{"compound": "Cs2TlGeTe4", "space_group": "No. 5", "method": "DFT-r2SCAN", "V/N [Å³/atom]": 41.5}